At the r2SCAN shifted to the HSE06 gap level, monoclinic CsCr$_3$V$_2$Se$_8$ (C2/m, No. 12) shows a refractive index at long wavelengths of 3.62, an electronic permittivity of 13.1, a refractive index at 589 nm of 3.33, a birefringence at long wavelengths of 0.217, a birefringence at 589 nm of 0.664 and an onset of direct absorption at 1 per μm of 0.46 eV.